Calculated properties

Compound	Space group	Method	Result
hexagonal Ni$_3$Mo	P6$_3$/mmc	DFT (r2SCAN)	volume of the conventional unit cell (8 atoms) 92.65 Å³
rhombohedral Ni$_3$Pd$_3$Co	R3m	DFT (r2SCAN)	unit cell volume (hexagonal axes, Z = 3) 267.0 Å³
triclinic C$_6$H$_8$Cl$_4$Hg$_2$N$_2$	P$\bar{1}$	HSE06+D3(BJ)	cell volume (22 atoms) 305.6 Å³
Y4Zr3Ta4C8	C2/m	DFT (r2SCAN)	volume of the unit cell (38 atoms) 611.4 Å³
orthorhombic PtIrNiV	Pmmm	PET-OMat-S (machine-learned potential)	unit-cell volume (4 atoms) 54.01 Å³
rhombohedral Sb$_3$Te$_4$	R$\bar{3}$m	r2SCAN+D4	unit-cell volume (hexagonal axes, 21 atoms) 676.8 Å³; volume per atom 32.23 Å³
hexagonal Co$_6$WTi	P$\bar{6}$m2	EAM (force field)	unit cell volume (8 atoms) 99.18 Å³
rhombohedral IrRe$_3$Y$_2$	R$\bar{3}$m	DFT (r2SCAN)	unit-cell volume (hexagonal axes) 331.6 Å³; number of atoms in the cell 18; volume per atom 18.42 Å³
monoclinic NiRuSi$_2$	P2$_1$	DFT (PBEsol)	conventional cell volume 95.68 Å³; number of formula units Z 2; volume per atom 11.96 Å³
rhombohedral cadmium dichloride	R$\bar{3}$m	PET-MAD-S 1.6+D3(BJ) (machine-learned potential)	unit cell volume (hexagonal axes) 222.1 Å³; number of formula units Z 3
LiIn	Pm-3m	PW91	unit cell volume (Z = 1) 39.80 Å³
hexagonal AlP$_2$	P6/mmm	DFT (PBEsol)	unit cell volume 45.96 Å³; number of formula units Z 1
hexagonal Ta$_2$In$_3$LiO$_6$	P6$_3$/mcm	r2SCAN+rVV10	unit-cell volume 360.2 Å³; number of formula units Z 2
Cu2NiWS5	P-421m	r2SCAN+rVV10	cell volume V 1437 Å³; number of formula units Z 8
monoclinic Nb$_2$LuLaO$_8$	Cm	DFT (r2SCAN)	cell volume (Z = 2) 320.5 Å³
orthorhombic PdYAs	Pnma	DFT (r2SCAN)	unit cell volume (12 atoms) 230.8 Å³; volume per atom 19.23 Å³
monoclinic Be$_2$Cu$_3$B$_2$S$_7$	C2	DFT (PBE)	volume of the unit cell 416.1 Å³; number of atoms in the cell 28
hexagonal ScCaSbTe	P6$_3$mc	r2SCAN+rVV10	unit cell volume 229.8 Å³; number of atoms in the cell 8
rhombohedral CdMgS$_2$	R$\bar{3}$m	PET-OMAD-S (machine-learned potential)	unit-cell volume (hexagonal axes) 223.3 Å³; number of formula units Z 3
PtGa2	P4/mmm	PET-MAD-S 1.6 (machine-learned potential)	unit-cell volume 50.54 Å³; number of formula units Z 1; volume per atom 16.85 Å³
α-trisilicon tetranitride	-	DFT (PBEsol)	unit cell volume (Z = 4) 294.9 Å³
tetragonal Ga$_2$CuLiTe$_4$	I$\bar{4}$	r2SCAN+rVV10	conventional cell volume (Z = 2) 447.4 Å³
ZrPdSn	F-43m	PET-OMAD-S (machine-learned potential)	conventional cell volume 250.7 Å³; number of atoms in the cell 12; volume per atom 20.89 Å³
orthorhombic Hf$_2$BAs	Cmcm	DFT (PBEsol)	unit cell volume 251.9 Å³; number of formula units Z 4